{"formula": "NbInNiSe3", "sg": "#11", "xc": "r²SCAN", "quadrupole coupling size (In) [MHz]": 92.8, "highest NQR line (In) [MHz]": 14.3, "field gradient Vzz (Nb) [×10²¹ V/m²]": -5.11, "field gradient's asymmetry (Nb)": 0.58, "quadrupole coupling size (Nb) [MHz]": 39.5, "highest NQR line (Nb) [MHz]": 6.40}
{"formula": "Sc6SbP3S2", "sg": "#12", "xc": "r²SCAN", "quadrupole coupling size (S) [MHz]": 1.22, "highest NQR line (S) [MHz]": 0.618}
{"formula": "CoSiB2O6", "sg": "#148", "xc": "r2SCAN+U", "quadrupole coupling size (O) [MHz]": 5.47, "highest NQR line (O) [MHz]": 1.52}
{"formula": "MoCrIr6", "sg": "P4/mmm", "xc": "r²SCAN", "quadrupole coupling size (Cr) [MHz]": 0.982, "highest NQR line (Cr) [MHz]": 0.491}
{"formula": "NpInCsBr6", "sg": "#149", "xc": "r2SCAN+U", "quadrupole coupling size (In) [MHz]": 29.7, "highest NQR line (In) [MHz]": 4.95, "field gradient Vzz (Br) [×10²¹ V/m²]": 10.4, "field gradient's asymmetry (Br)": 0.72, "quadrupole coupling size (Br) [MHz]": 77.6, "highest NQR line (Br) [MHz]": 42.0}
{"formula": "InCu2Y5", "sg": "#140", "xc": "r²SCAN", "quadrupole coupling size (In) [MHz]": 90.9, "highest NQR line (In) [MHz]": 15.1}
{"formula": "VK2CsF6", "sg": "#14", "xc": "r2SCAN+U", "quadrupole coupling size (K) [MHz]": 2.61, "highest NQR line (K) [MHz]": 1.48, "field gradient Vzz (V) [×10²¹ V/m²]": 8.64, "field gradient's asymmetry (V)": 0.14, "quadrupole coupling size (V) [MHz]": 10.9, "highest NQR line (V) [MHz]": 2.32}
{"formula": "Zn3Mg2Ge", "sg": "#166", "xc": "r²SCAN", "quadrupole coupling size (Zn) [MHz]": 12.9, "highest NQR line (Zn) [MHz]": 3.82, "field gradient Vzz (Ge) [×10²¹ V/m²]": 8.03, "field gradient's asymmetry (Ge)": 0.00, "quadrupole coupling size (Ge) [MHz]": 38.0, "highest NQR line (Ge) [MHz]": 6.34}